Simulation summary

At the Boltzmann equation in the hybrid HSE06 level, Al2MoO6 (P42/mnm) shows a share of the lattice thermal conductivity that is tunnelling between modes at 300 K by the Boltzmann equation in HSE06 of 8.55 %, a ratio of the best direction's lattice thermal conductivity to the worst's at 300 K by the Boltzmann equation in HSE06 of 1.22, a lattice thermal conductivity in its worst direction at 300 K by the Boltzmann equation in HSE06 of 8.50 W/(m K), a mean width of the phonons, as a share of their frequency, in HSE06 at 300 K of 2.6 % and a mean lattice thermal conductivity in HSE06 at 300 K of 9.77 W/(m K).

According to r2SCAN, Rb3AgMo2O8 (P-3m1) has a mean Bader charge (Rb) of 0.88 e, a mean Bader charge (Ag) of 0.77 e, a mean Bader charge (Mo) of 2.64 e and a mean Bader charge (O) of -1.09 e.

According to r2SCAN with HSE06 band edges, a Cr dopant on a Zn site (Cr_Zn) in sanmartinite (zinc tungsten oxide) (remark: further charges may be stable) has a transition level above valence band (+1/0) of 3.73 eV and a transition level below conduction band (+1/0) of 0.66 eV.

According to r2SCAN, Mg3ZnO4 (Cm) (calculated at 300 K) has a lattice thermal conductivity of 35 W/(m K), an isotopically pure lattice thermal conductivity of 37 W/(m K), a lattice thermal conductivity in 100 nm grains of 19 W/(m K), a lattice thermal diffusivity of 13 mm²/s, an isochoric heat capacity of 2.61 MJ/(m³ K) and a heat capacity weighted anharmonic linewidth percent of frequency of 0.66.